Formula & Symmetry & Case & Functional & Result \\
\hline
Al$_{4}$PAs$_{3}$ & P$\bar{4}$m2, no. 115 & - & PBEsol & low-frequency dielectric constant 11.3 \\
francisite-type BiCu$_{3}$O$_{2}$(SeO$_{3}$)$_{2}$I & - & at 300 K & r²SCAN+rVV10 & κ$_{L}$ along a 2.3 W/m-K; lattice thermal conductivity κ$_{l}$ in the b direction 2.6 W/m-K; c-axis phonon thermal conductivity k$_{ph}$ 1.1 W/m-K \\
C$_{11}$H$_{15}$Cl$_{2}$N$_{2}$O$_{3}$Re & P2$_{1}$, no. 4 & - & r²SCAN+rVV10 & average QTAIM atomic volume of N 10.9 Å3; average QTAIM atomic volume of H 6.1 Å3; average QTAIM atomic volume of Re 12.2 Å3; average QTAIM atomic volume of C 9.2 Å3; average QTAIM atomic volume of O 16.1 Å3; average QTAIM atomic volume of Cl 31.7 Å3 \\
CeBr$_{2}$Cl$_{2}$ & P2/c, no. 13 & - & HSE06 & calculated E$_{g}$^dir 2.20 eV; calculated band gap with SOC 2.00 eV; calculated minimum direct band gap with spin-orbit coupling 2.00 eV \\